| formula | symmetry | method | average volume per atom [A^3/atom] |
|---|---|---|---|
| MoHS | Pm, no. 6 | DFT-r2SCAN | 15.4 |
| NbSeS | P6̄m2, no. 187 | r2SCAN+rVV10 | 20.9 |